Task: estimate the PET-OMat-S (machine-learned potential) result for ScAsS3 (R3c).
Answer: unit cell volume (hexagonal axes, 30 atoms) 718.6 Å³

Q: What does rSCAN give for Co2PtNiSi2 (P-4m2)?
A: The unit cell volume (Z = 1) is 76.90 Å³.

Q: What does HSE03 give for Al3BN2Sb2 (Cm)?
A: The unit cell volume (16 atoms) is 254.0 Å³.

Task: estimate the DFT-r2SCAN result for Ga5P3AsSb (R3m).
Answer: unit cell volume (hexagonal axes) 670.7 Å³ and number of formula units Z 3

Q: What does HISS give for Ti3CO8 (P1)?
A: The unit cell volume is 228.9 Å³ and the number of formula units Z is 1.

Q: What does MS2 give for Co2Al2Si (P-3m1)?
A: The unit cell volume is 63.02 Å³ and the number of formula units Z is 1.

Q: What does DFT-PBEsol give for CuInSiGeO6 (R3)?
A: The unit cell volume (hexagonal axes) is 284.6 Å³, the number of atoms in the cell is 30 and the volume per atom is 9.486 Å³.

Task: estimate the DFT-PBEsol result for CuGa4MnSe8 (R3m).
Answer: unit cell volume (hexagonal axes, Z = 3) 880.4 Å³

Task: estimate the DFT-r2SCAN result for TaZn2 (Fd-3m).
Answer: unit cell volume (Z = 8) 348.8 Å³

Task: estimate the DFT-r2SCAN result for Ba3Se2O9 (P63/mmc).
Answer: unit cell volume (Z = 2) 395.9 Å³

Q: What does MACE-MPA-0 (machine-learned potential) give for HfSn3Zr4P2 (Fmmm)?
A: The unit cell volume (Z = 4) is 977.4 Å³.

Q: What does DFT-PBEsol give for MgTi2C (P63/mmc)?
A: The unit cell volume is 121.2 Å³ and the number of formula units Z is 2.